| formula | symmetry | method | remark | total spin moment [μB/formula unit] |
|---|---|---|---|---|
| B20 iron germanide | - | PBE0 | in its own antiferromagnetic order | 0.00 |
| Co₃FeNi₃ | No. 8 | HSE06 hybrid DFT | another spin order may be lower | 11.25 |
| C₂I₅La₄ | No. 12 | r2SCAN+rVV10 | - | 0.00 |
| Co3CuAl2 | P4mm | PBEsol+SOC | another spin order may be lower | 2.48 |
| IrKNaO₄ | No. 15 | r2SCAN+rVV10 | - | 0.00 |
| Co₅Mn₂Pt | No. 99 | vdW-DF2 | another spin order may be lower | 15.66 |
| Pd₂SnU₂ | No. 127 | HSE06 hybrid DFT | other calculations of this phase find no net moment | 4.67 |
| Mn2Co3Si | P63/mmc | r2SCAN meta-GGA | - | 12.47 |
| KNaCrF5 | Cmcm | PBE+U | another spin order may be lower | 3.00 |
| MgMn4Co2Ni3 | Pm | r2SCAN meta-GGA | - | 18.07 |
| CoPV | No. 62 | r2SCAN+rVV10 | - | 0.00 |
| CeNaPo₂ | No. 166 | r2SCAN+rVV10 | - | 0.00 |